formula	space group	case	method	remark	result
C$_{12}$H$_{4}$I$_{4}$O$_{2}$S$_{4}$	P$\bar{1}$	at p = 3 GPa	optPBE-vdW	-	calculated E$_{g}$ 0.00 eV
SiBiTe3	P21/m	-	rev-vdW-DF2	-	E$_{f}$ -0.03 eV per atom
Ca$_{2}$Pd$_{4}$GeSb$_{3}$	P$\bar{4}$m2	121Sb Mössbauer spectrum	r2SCAN meta-GGA	-	average isomer shift relative to InSb 1.15 mm/s
Cd$_{3}$SeS$_{2}$	Fdd2	substitutional cobalt on the cadmium site (CoCd), 16b lattice site, (x, y, z) = (0.01, 0.08, 0.5), growth limit where this defect forms most easily	r2SCAN+rVV10 with HSE06 band edges	further charges may be stable	energy of formation for net charge +2 with the electron chemical potential at the VBM 0.88 eV; energy of formation for net charge +1 with the electron chemical potential at the VBM 0.10 eV; energy of formation for net charge 0 with the electron chemical potential at the VBM 0.24 eV; energy of formation for net charge -1 with the electron chemical potential at the VBM 2.60 eV
Bi$_{2}$FeInO$_{6}$	R3	-	r2SCAN+U	-	antiferromagnetic-to-paramagnetic transition temperature 10 K; magnetic transition temperature from mean-field theory (MFT) 29 K; Curie-Weiss temperature θ$_{CW}$ -79 K; magnon bandwidth W 5.7 meV; maximum spin wave speed c$_{max}$ 3.5 km/s
C$_{7}$H$_{10}$N$_{2}$O$_{5}$	P2$_{1}$	-	r2SCAN+rVV10 shifted to the HSE06 gap	-	refractive index at 589 nm nearly normal to the bc plane 1.57; refractive index n for 589 nm light polarised at 5° to the c axis 1.75; refractive index n$_{b}$ at 589 nm 1.78
Ti5PtSb2	I4/mcm	-	r2SCAN meta-GGA	-	plasma frequency 2.20 eV; Fermi velocity v$_{F}$ (rms) 2.12 ×10⁵ m/s; resistivity–mean free path product (ρλ) 23.3 ×10⁻¹⁶ Ω m²; lowest plasma frequency ω$_{p}$ 1.78 eV; largest intraband plasma frequency 2.87 eV; ρ × λ (best axis) 14.7 ×10⁻¹⁶ Ω m²
Y$_{4}$Ru$_{3}$Au	P4/mmm	-	r2SCAN meta-GGA	-	electric field gradient V$_{zz}$ at Y 1.24 ×10²¹ V/m²; Y quadrupolar asymmetry parameter η$_{Q}$ 0.75
La$_{5}$YAu$_{4}$Zn$_{2}$	I4mm	-	MACE-MPA-0 (machine-learned potential)	-	lowest zone-center optical phonon frequency (negative if imaginary) 16.89 1/cm
TiCu$_{4}$Al	Cmmm	-	GGA-PBEsol	-	density of electronic states g(E) within roughly 0.2 eV on either side of the Fermi level 0.302 states/eV per atom; G$_{VRH}$ 59.70 GPa; modulus of elasticity (Hill average) 158.8 GPa; isotropically averaged Drude plasma energy 3.613 eV; bulk resistivity × MFP, directional mean 18.08 10⁻¹⁶ Ω m²; Hill-averaged Poisson ratio 0.330
Y$_{2}$HfIr$_{2}$In$_{3}$	Amm2	-	r2SCAN meta-GGA	-	Re ε$_{r}$ at 633 nm wavelength -2.5; optical dielectric constant (imaginary part, 633 nm) 20
CsNdS2	P63/mmc	-	HSE06 hybrid DFT	-	ε$_{∞}$ 4.52; RI 2.13; birefringence 0.138; below-gap reflectance 0.130; clamped-ion polarisability 15.9 Å³ per formula unit
Ba$_{2}$SrScO$_{6}$	Fm$\bar{3}$m	at p = 8 GPa	OFR2	-	calculated E$_{g}$ 0.00 eV
two-layer Pd$_{2}$SbTe$_{2}$ slab	-	-	r2SCAN+rVV10	-	out-of-plane interlayer stiffness 116 GPa/nm; tangential interface stiffness (K$_{t}$) 52.8 GPa/nm; interlayer gap d$_{gap}$ (nucleus to nucleus) 2.47 Å
Al$_{2}$(HPO$_{3}$)$_{3}$	P6$_{3}$/m	600 K	r2SCAN meta-GGA	-	lattice component of thermal conductivity (κ$_{l}$) 2.8 W/mK; κ$_{L}$ (isotopically pure) 2.8 W/mK; lattice contribution to the thermal conductivity with 100 nm grains 2.4 W/mK; lattice thermal diffusivity (D$_{lat}$) 0.98 mm²/s; heat capacity at constant volume (C$_{v}$) 2.88 MJ/(m³ K); heat-capacity-weighted anharmonic phonon linewidth as a percentage of frequency 4.4
LaSbS$_{2}$Br$_{2}$	P2$_{1}$/c	sulfur on the bromine site (SBr), 4e (0.42, 0.12, 0.37)	HSE06 hybrid DFT	-	(+/-) transition level above the valence band 1.19 eV; (+/-) transition level below the conduction band 1.80 eV